{"compound": "Y2Co3IrP4", "space_group": "P-4m2", "method": "r2SCAN", "formation energy from the elements [eV/atom]": -1.03}
{"compound": "triclinic Co2GeO3", "space_group": "P-1, triclinic", "method": "HSE06", "clamped-ion dielectric permittivity ε(∞)": 5.04, "refraction index": 2.24, "birefringence Δn": 0.274, "optical reflectivity at photon energies below E_g": 0.147, "electronic contribution to the polarizability [Å³ per formula unit]": 10.3}
{"compound": "triclinic CuC3NH4I", "space_group": "P-1, triclinic", "system": "V_I center, in equilibrium with the phases into which the crystal would decompose", "method": "r²SCAN+rVV10 with HSE06 band edges", "remark": "further charges may be stable", "formation energy ΔE_f with the Fermi level at the center of the bandgap [eV]": 1.19}
{"compound": "ScPd6Zn", "space_group": "P4/mmm", "method": "r2SCAN", "formation energy from the elements [eV/atom]": -0.60}